DFT results

We ran PBEsol on BaCaRu2O6 [No. 31] and found that its unit cell volume is 238.5 Å³ and its number of atoms in the cell is 20.